DFT results

formula  symmetry  theory  energy above hull (E_hull) [meV atom⁻¹]  volumetric mass density [g/cm3]  formation energy per atom including spin-orbit coupling [eV per atom]
PbMgFe2O6  No. 146  r2SCAN+U  35  6.57  -1.737